Calculated properties

AFQMC run on Ca₂MgB₂O₆ (space group C2/m) finished: cohesive energy (E_coh) = 6.154 eV/atom
r2SCAN run on Sr₂Ca₃Mg₂ intermetallic (space group Cmmm) finished: cohesive energy (E_coh) = 1.90 eV/atom, calculated density = 2.02 g/cc
r2SCAN+rVV10 run on Ba₇SrAu₃ intermetallic (space group P3m1) finished: cohesive energy (E_coh) = 3.05 eV/atom, calculated density = 4.88 g/cc, ΔHf (incl. SOC) = -0.416 eV/atom
r2SCAN run on Ba₃Ca₂Au₂ intermetallic (space group C2/m) finished: cohesive energy (E_coh) = 2.93 eV/atom, calculated density = 5.22 g/cc, ΔHf (incl. SOC) = -0.490 eV/atom
r2SCAN run on Sr₂CaMg intermetallic (space group Imm2) finished: cohesive energy (E_coh) = 1.83 eV/atom, calculated density = 2.28 g/cc